Computed values

formula; space group; system; functional; remark; result
melt-quenched amorphous Si38.6Y2O17.8N41.6; -; -; r2SCAN+rVV10; a learned potential made the glass; "harmonic heat capacity (500 K) 0.910 J/(g K); harmonic heat capacity (600 K) 0.975 J/(g K)"
Rb2MnGeBr6; Fm-3m; -; r2SCAN+U+rVV10; -; "energy above hull 36 meV/atom; density 4.10 g/cm³"
barium diuranate (BaU2O7); I4/mmm; -; r2SCAN+U; -; volume 14.9 Å³/atom
LaAgAuSi2; I-4m2; -; r²SCAN; -; "states at the Fermi level per eV per atom of its element (La 5d) 0.38; states at the Fermi level per eV per atom of its element (La 4f) 0.084; states at the Fermi level per eV per atom of its element (Ag 4d) 0.060; states at the Fermi level per eV per atom of its element (Au 5d) 0.073; states at the Fermi level per eV per atom of its element (Si 3p) 0.25"
SrPd2SnSi; P4/nmm; -; HSE06; -; theoretical band gap 0.00 eV
MoCo2Al; Fm-3m; -; LDA; doubtful; volume 11.9 Å³/atom
RuNiCu9Al; P3m1; -; PET-OMat-S (machine-learned potential); -; lowest optical phonon at the zone centre (negative if imaginary) 58.26 cm⁻¹
BaMn2(P2O7)2; P-1; -; r2SCAN+U; -; "elastic constant (C45) 0.0 GPa; elastic constant (C46) -2.9 GPa; elastic constant (C56) -2.1 GPa"
CuC4N3; Ima2; keeping the AgC4N3 lattice; HSE06+D3; -; lowest optical phonon at the zone centre (negative if imaginary) 56.90 cm⁻¹
MgHf; R-3m; -; r²SCAN; -; "field gradient Vzz (Mg) -1.38 ×10²¹ V/m²; field gradient's asymmetry (Mg) 0.00; quadrupole coupling size (Mg) 6.64 MHz; highest NQR line (Mg) 1.99 MHz; field gradient Vzz (Hf) 18.0 ×10²¹ V/m²; field gradient's asymmetry (Hf) 0.00"
EuRu2P2; I4/mmm; 99Ru Mössbauer spectrum; r²SCAN; -; "isomer shift against Ru metal (Ru) -0.41 mm/s; quadrupole coupling (Ru) 0.35 mm/s; field gradient Vzz (Ru) 4.56 ×10²¹ V/m²; field gradient's asymmetry (Ru) 0.00"
EuPt4In; F-43m; -; r²SCAN; -; "permittivity at 633 nm (ε1) 6.3; permittivity at 633 nm (ε2) 25"
La4ZnSn8; Pmm2; -; r²SCAN; -; "shear modulus 32.9 GPa; Young's modulus 82.6 GPa; Poisson ratio 0.25; density 6.96 g/cm³; hydrostatic bulk modulus 55.0 GPa; universal anisotropy index 0.60"
C28H30N4O2S2; P-1; -; r2SCAN+rVV10; -; "field gradient Vzz (O) -13.3 ×10²¹ V/m²; field gradient's asymmetry (O) 0.56; quadrupole coupling size (O) 8.24 MHz; highest NQR line (O) 2.35 MHz; field gradient Vzz (S) -21.4 ×10²¹ V/m²; field gradient's asymmetry (S) 0.63"
Mg3H5F; P2/m; -; r²SCAN; -; distance to the next valence band 0.15 eV
LaSeI; R-3m; -; HSE06; -; theoretical least direct gap 3.55 eV